First-principles data

Cu2ZnSiTeS3 (Cm, no. 8), F-for-Te substitution (F(Te)), Δμ at the growth limit of lowest defect ΔH_f / r²SCAN with HSE06 band edges (remark: further charges may be stable) / formation energy at the VBM for charge state +1 0.59 eV / formation energy at the VBM for charge state -1 3.46 eV
CrVO3 (P1) / r²SCAN+U / hole effective mass m_h* at 20° from [001] 7.2 m_0 / hole band mass in a direction inclined at 20° to [100] 14 m_0
BaGa2As2O7 (R32, no. 155), electron carriers / r²SCAN + spin-orbit coupling / maximum PF/τ at 300 K 14 ×10¹⁰ W/(m K² s) / maximum PF/τ at 600 K 23 ×10¹⁰ W/(m K² s) / maximum PF/τ at 900 K 25 ×10¹⁰ W/(m K² s)
SrCuScS3 (Cmcm), holes / r²SCAN + spin-orbit coupling (remark: The undoped crystal's own electrons and holes change the coefficient by 10 μV/K or more up to 10¹⁸ per cm³ at 900 K, and the second set's often at heavier doping and lower temperature too. Those values hang on the gap, and on giving electrons and holes the same relaxation time. r2SCAN usually makes a gap too narrow) / thermoelectric power at 900 K and a carrier density of 1e+18 cm⁻³ 674 uV/K / thermoelectric power at 900 K and a carrier density of 1e+19 cm⁻³ 500 uV/K / thermoelectric power at 900 K and a carrier density of 1e+20 cm⁻³ 307 uV/K / thermoelectric power at 900 K and a carrier density of 1e+21 cm⁻³ 139 uV/K
Nb2InB3 (Cmcm, no. 63) / r²SCAN / mass density 7.28 g/cm3 / E_coh 6.23 eV/atom / DOS at the Fermi level 0.31 per eV per atom
Pd5Co2Sn (I4/mmm) / PBEsol+DMFT / highest long-lived on-site d-electron moment in the paramagnetic (PM) phase 1.900 μ_B / maximum short-time (τ = 0) d-shell moment 1.991 μ_B
SrMoMnP2 (I-4m2, no. 119) / r²SCAN (remark: metallic, and in good metals electrons carry most of the heat) / bulk modulus divided by modulus of rigidity 2.05 / v_l 4.97 km/s / transverse elastic wave velocity v_t 2.70 km/s / Debye sound velocity v_D 3.02 km/s / θ_D 335 K / κ_min 0.80 W/m·K
Sr3ScAs3 (Cmce, no. 64) / HSE / calculated E_g^dir 1.93 eV / calculated E_g^SOC 1.91 eV
Cd6SnO8 (Fm-3m, no. 225) / HSE / volume 13.8 Å3/atom
GeP7 (P2_1/c, no. 14), valence-band holes / r²SCAN + spin-orbit coupling (remark: The undoped crystal's own electrons and holes change the coefficient by 10 μV/K or more up to 10¹⁹ per cm³ at 900 K, and the second set's often at heavier doping and lower temperature too. Those values hang on the gap, and on giving electrons and holes the same relaxation time. r2SCAN usually makes a gap too narrow. HSE06 gives these bands a gap of 1.12 eV) / maximum PF/τ at 300 K 4.2 ×10¹⁰ W/(m K² s) / maximum PF/τ at 600 K 12 ×10¹⁰ W/(m K² s) / maximum PF/τ at 900 K 20 ×10¹⁰ W/(m K² s)
LaPt2Si2 (P4/nmm, no. 129) / r²SCAN / resistivity–mean free path product along the worst axis 42.1 ×10⁻¹⁶ Ω m²
SrCl2·6H2O (P321, no. 150) / r²SCAN+rVV10 / convex hull distance ΔE_hull 0.0 meV per atom / E_coh 3.71 eV/atom / mass density 2.05 g/cm3 [measured: density 1.9 g/cm³]
YRhH6 (R-3m) / r²SCAN / ΔH_f -0.46 eV/atom
In6AlSb7 (I-4m2) / AM05 (remark: doubtful: it includes the strain energy of another functional's geometry) / ΔH_f -0.10 eV/atom
Sc3GaO6 (Ia-3, no. 206) / r²SCAN+rVV10 / bulk modulus K 190 GPa
Mn6CuGaN2 (Amm2, no. 38) / r²SCAN / ΔH_f -0.34 eV/atom